First-principles data

triclinic K₂LiIF₆ (P1̄)
functional: DFT-r2SCAN
computed energy band gap: 3.81 eV

monoclinic ordered Hf₀.₇₅Ti₀.₂₅NiGe (Pm)
functional: DFT-r2SCAN
computed energy band gap: 0.00 eV

orthorhombic thallium(I) orthovanadate (Imm2), uniaxial strain ∥ [100]: +1.5%
functional: DFT-HSE06
computed energy band gap: 3.35 eV

rhombohedral Al₂Ti₅N₃ (R3̄m)
functional: DFT-r2SCAN
computed energy band gap: 0.00 eV

monoclinic K₃Ag₂AuCl₆ (C2/m)
functional: RS-DDH
computed energy band gap: 7.06 eV

trigonal HfV₃Ga₂C₂ (P3m1)
functional: rev-vdW-DF2
computed energy band gap: 0.00 eV

rhombohedral ordered GaP₀.₈Sb₀.₂ (R3m)
functional: HISS+SOC
computed energy band gap: 0.72 eV

rhombohedral LiTaSe₃ (R3c)
functional: HISS+SOC
computed energy band gap: 1.30 eV

monoclinic ordered CdSiAs₁.₅P₀.₅ (C2)
functional: DFT-HSE06
computed energy band gap: 1.73 eV

monoclinic Mg₂NiBr₆ (C2/m)
functional: DFT-HSE06
computed energy band gap: 3.67 eV

monoclinic NaInP₂O₇ (C2)
functional: DFT-HSE06
computed energy band gap: 5.87 eV

monoclinic ordered Sc₀.₂₅In₀.₂₅Al₀.₅N (P2/m)
functional: DFT-HSE06
computed energy band gap: 3.11 eV